Simulation summary

When the (001) surface of Cu2Ti3O7 [P21/c] is calculated with r2SCAN, the adsorption energy E_ads of CO on a surface metal or metalloid cation is -1.37 eV.